Computed values

BaIn2GaGe [Imm2] by DFT (r2SCAN) -> distance to the convex hull 84 meV atom⁻¹, E_coh 3.13 eV atom⁻¹, electronic DOS g(EF) 0.22 per eV per atom, unrenormalized Sommerfeld coefficient γ0 2.65 mJ/(mol K²), mass density 6.30 g cm⁻³
tetragonal CoPt6Cu [P4/mmm] by DFT (r2SCAN) -> distance to the convex hull 0.0 meV atom⁻¹, E_coh 5.48 eV atom⁻¹, electronic DOS g(EF) 0.76 per eV per atom, unrenormalized Sommerfeld coefficient γ0 14.32 mJ/(mol K²), mass density 18.57 g cm⁻³, SOC-corrected formation energy -0.125 eV atom⁻¹
tetragonal La5Si3N [I4/mcm] by DFT (r2SCAN) -> distance to the convex hull 20 meV atom⁻¹, E_coh 5.19 eV atom⁻¹, electronic DOS g(EF) 0.62 per eV per atom, unrenormalized Sommerfeld coefficient γ0 13.05 mJ/(mol K²), mass density 5.52 g cm⁻³
monoclinic PdTi2S4 [C2/m] by DFT (r2SCAN) -> distance to the convex hull 7 meV atom⁻¹, E_coh 4.92 eV atom⁻¹, electronic DOS g(EF) 0.23 per eV per atom, unrenormalized Sommerfeld coefficient γ0 3.78 mJ/(mol K²), mass density 4.49 g cm⁻³
orthorhombic La2PdAs [Cmcm] by r2SCAN+rVV10 -> distance to the convex hull 59 meV atom⁻¹, E_coh 5.26 eV atom⁻¹, electronic DOS g(EF) 0.67 per eV per atom, unrenormalized Sommerfeld coefficient γ0 6.36 mJ/(mol K²), mass density 6.89 g cm⁻³
Zr2InB2 [Cmmm] by DFT (r2SCAN) -> distance to the convex hull 72 meV atom⁻¹, E_coh 5.97 eV atom⁻¹, electronic DOS g(EF) 0.33 per eV per atom, unrenormalized Sommerfeld coefficient γ0 3.95 mJ/(mol K²), mass density 6.89 g cm⁻³
tetragonal ZrRh4Zn2Ga [P4/mmm] by DFT (r2SCAN) -> distance to the convex hull 0.0 meV atom⁻¹, E_coh 4.94 eV atom⁻¹, electronic DOS g(EF) 0.23 per eV per atom, unrenormalized Sommerfeld coefficient γ0 4.24 mJ/(mol K²), mass density 10.2 g cm⁻³
tetragonal Fe2RhAl3 [P4/mmm] by DFT (r2SCAN) -> distance to the convex hull 47 meV atom⁻¹, E_coh 4.76 eV atom⁻¹, electronic DOS g(EF) 0.41 per eV per atom, unrenormalized Sommerfeld coefficient γ0 5.82 mJ/(mol K²), mass density 6.38 g cm⁻³